Calculated properties

AgK5O2Pd [No. 123]; MACE-MPA-0 (machine-learned potential); volume of the unit cell (Z = 1) 273.3 Å³; volume per atom 30.37 Å³
OsSbV [No. 216]; r²SCAN; volume of the unit cell 220.8 Å³; number of atoms in the cell 12; volume per atom 18.40 Å³
CdO [P63mc]; PBE; volume of the unit cell 203.0 Å³; number of formula units Z 6
O3ThV [No. 62]; r2SCAN+U; volume of the unit cell (Z = 4) 253.0 Å³
Pb3Pd2 [No. 194]; r²SCAN; volume of the unit cell (10 atoms) 240.8 Å³
NaLi3TiO4 [P-43m]; r2SCANh; volume of the unit cell 119.9 Å³; number of atoms in the cell 9; volume per atom 13.32 Å³
Lu2Ni7 [No. 166]; PBE; volume of the unit cell (hexagonal axes) 745.7 Å³; number of formula units Z 6
AlCu2Ni [No. 25]; LDA; volume of the unit cell 45.15 Å³; number of atoms in the cell 4